First-principles data

SnZnSeTe (P63mc) | r²SCAN+rVV10 | volume of the unit cell (Z = 2): 238.4 Å³
Al3InAsSb3 (R3m) | r²SCAN | volume of the unit cell (hexagonal axes, 24 atoms): 700.2 Å³
ZB InP | PBEsol | unit cell volume (Z = 4): 203.1 Å³
NbTaSe8 (P422) | SevenNet-l3i5 (machine-learned potential) | volume of the unit cell: 234.5 Å³ | number of atoms in the cell: 10 | volume per atom: 23.45 Å³
AlInSe3 (R32) | PET-OMat-S+D3(BJ) (machine-learned potential) | cell volume V (hexagonal axes, Z = 6): 688.8 Å³
Pt4Pd2Ge3 (Amm2) | PET-OMAD-S (machine-learned potential) | volume of the conventional unit cell (Z = 2): 269.1 Å³
Al3NP2 (P3m1) | PBEsol | cell volume: 100.9 Å³ | number of formula units Z: 1
Ga4P3As (Amm2) | SevenNet-l3i5 (machine-learned potential) | volume of the unit cell: 342.8 Å³ | number of formula units Z: 2 | volume per atom: 21.43 Å³
BiSbSeTe2 (Pm) | PET-OMAD-S+D3(BJ) (machine-learned potential) | unit cell volume (Z = 2): 287.9 Å³
CsCl-type CsI (Pm-3m) | PBE | unit cell volume: 101.8 Å³ | number of atoms in the cell: 2
LuAgRb2F6 (Fm-3m) | HSE06 | unit-cell volume (Z = 4): 763.0 Å³ | volume per atom: 19.07 Å³
HfSrCO (P3m1) | PBEsol | cell volume V (Z = 1): 73.09 Å³
Sr2SbF (P42/mmc) | r²SCAN | unit cell volume (Z = 2): 244.0 Å³ | volume per atom: 30.50 Å³
zincblende ZnSe (F-43m) | PBE+D3 | unit cell volume: 181.0 Å³ | number of atoms in the cell: 8
HfZr2GeO8 (I4/mmm) | MACE-MPA-0 (machine-learned potential) | unit cell volume: 259.9 Å³ | number of atoms in the cell: 24 | volume per atom: 10.83 Å³
NaAlSe2O8 (C2/m) | r²SCAN | unit-cell volume: 302.9 Å³ | number of formula units Z: 2
PdCo2NiTe6 (R3) | r²SCAN | volume of the conventional unit cell (hexagonal axes, 30 atoms): 664.5 Å³
CaZnO2 (P3m1) | rigid-ion Morse (force field) | unit cell volume: 59.88 Å³ | number of atoms in the cell: 4
Mg2Ge (P-62m) | r²SCAN | volume of the unit cell (Z = 3): 178.8 Å³
CsCl-type AlRh | revPBE | unit-cell volume: 27.41 Å³ | number of formula units Z: 1
SnCu2MgSe3Te (Cm) | N12 | unit-cell volume: 401.4 Å³ | number of atoms in the cell: 16
SnGeSi (C2) | PBEsol | volume of the unit cell (12 atoms): 302.5 Å³ | volume per atom: 25.21 Å³
PtZn7Cd (Fmm2) | r²SCAN+rVV10 | conventional cell volume: 523.3 Å³ | number of atoms in the cell: 36
CaRbCl3 (P4/mbm) | PBEsol | volume of the conventional unit cell (Z = 2): 292.3 Å³
AlSiS3 (P-31m) | PET-OMat-S+D3(BJ) (machine-learned potential) | conventional cell volume (10 atoms): 192.3 Å³ | volume per atom: 19.23 Å³
SnCuO2 (I4mm) | LDA | unit cell volume (8 atoms): 121.0 Å³
CaZn3 (Pm-3m) | HSE06 | unit-cell volume: 82.77 Å³ | number of atoms in the cell: 4
Tl2Y6N (Fm-3m) | r²SCAN | unit cell volume (Z = 4): 912.6 Å³
AlLa2SrN (P4/mmm) | r²SCAN | unit cell volume: 135.8 Å³ | number of atoms in the cell: 5
AlZnV4N2 (P-6m2) | r²SCAN+D3(BJ)-ATM+SOC | cell volume: 91.10 Å³ | number of formula units Z: 1 | volume per atom: 11.39 Å³
MgSiAs2O8 (Amm2) | MACE-MPA-0+D3(BJ) (machine-learned potential) | unit-cell volume: 276.4 Å³ | number of formula units Z: 2
Ni21B20 (C2/m) | r²SCAN | unit cell volume: 672.4 Å³ | number of atoms in the cell: 82 | volume per atom: 8.200 Å³